Calculated properties

Formula & Symmetry & Theory & Remark & Magnetic moment per formula unit [μB] \\
\hline
MnZnGe & P4/nmm & r2SCAN meta-GGA & the magnetic order is undecided & 0.00 \\
MgGa & Pm-3m & r2SCAN meta-GGA & - & 0.00 \\